- CaMgSi2O6 diopside: SCAN unit cell volume (Z = 4) 435.2 Å³
- TaNb (#227): PBEsol unit-cell volume 281.7 Å³, number of formula units Z 8
- IrCoNi2Si4 (Pm): GFN1-xTB (tight binding) (remark: doubtful: it relaxed to a cell whose proportions differ from the given one's by over 8%) volume of the conventional unit cell 110.0 Å³, number of formula units Z 1, volume per atom 13.76 Å³
- Ti2Ir (#140): PBEsol unit cell volume (Z = 4) 197.8 Å³
- Co2AlGa2 (#164): HSE06 conventional cell volume (5 atoms) 65.99 Å³
- In3GaP3Sb (Pmm2): PBE cell volume V 219.0 Å³, number of atoms in the cell 8, volume per atom 27.37 Å³
- YMg2Sn2 (Cmcm): r2SCAN cell volume V 489.2 Å³, number of formula units Z 4, volume per atom 24.46 Å³
- AgInSn2 (#123): r2SCAN+SOC cell volume 97.26 Å³, number of atoms in the cell 4
- CdCl2-type CdBr2 (#166): PET-OMAD-S+D3(BJ) (machine-learned potential) volume of the unit cell (hexagonal axes) 241.4 Å³, number of formula units Z 3
- LiZrPdIn (#216): SevenNet-l3i5 (machine-learned potential) volume of the conventional unit cell (Z = 4) 282.0 Å³
- AlGeO3 (#162): HSE06 volume of the unit cell (Z = 2) 116.4 Å³
- B2 NbRu: TPSS volume of the unit cell 31.79 Å³, number of atoms in the cell 2
- Cu2HgGeS2Te2 (#42): r2SCAN volume of the unit cell (Z = 4) 773.3 Å³
- LiNb3O8 (P21/c): r2SCAN cell volume (48 atoms) 551.0 Å³
- U2S3OCl4 (#160): LDA+U unit cell volume (hexagonal axes) 727.6 Å³, number of formula units Z 3
- ZrV2N3 (#139): PBEsol unit cell volume (Z = 2) 118.1 Å³
- Magnéli phase V6O11: r2SCAN volume of the conventional unit cell (Z = 2) 339.0 Å³
- WN (#186): r2SCAN unit cell volume (Z = 2) 47.03 Å³, volume per atom 11.76 Å³
- CsAuTe (#139): HSEsol volume of the unit cell (Z = 8) 1192 Å³
- AuCuAl4 (I422): PET-OMat-S (machine-learned potential) cell volume V 196.0 Å³, number of formula units Z 2, volume per atom 16.34 Å³
- FeZn5 (#65): PET-OMat-S (machine-learned potential) cell volume (12 atoms) 166.3 Å³
- TiCuAl (#107): MACE-MPA-0 (machine-learned potential) conventional cell volume (Z = 2) 86.32 Å³
- Cs2TlAgF6 (#225): r2SCAN+rVV10 unit cell volume (Z = 4) 750.4 Å³
- YTiO3F (#12): r2SCAN volume of the unit cell (24 atoms) 325.2 Å³, volume per atom 13.55 Å³
- ZrAuGe2 (#129): PBEsol unit-cell volume 141.3 Å³, number of atoms in the cell 8
- LiRh2Ge (Fm-3m): PBEsol conventional cell volume 198.8 Å³, number of formula units Z 4, volume per atom 12.42 Å³
- Ti2SSeTe2 (#156): rVV10 conventional cell volume 295.7 Å³, number of formula units Z 2, volume per atom 24.64 Å³
- ZnIn2SiN4 (#121): r2SCAN cell volume V (16 atoms) 204.3 Å³, volume per atom 12.77 Å³
- BaSr2(BO3)2 (#12): r2SCAN unit cell volume 319.4 Å³, number of atoms in the cell 22
- PtGaTaTe5 (#164): r2SCAN+rVV10 unit cell volume 444.6 Å³, number of atoms in the cell 16
- Ca3AgHf3F20 (#176): r2SCAN unit-cell volume (54 atoms) 818.6 Å³, volume per atom 15.16 Å³
- Ti (#225): LDA unit cell volume (4 atoms) 64.16 Å³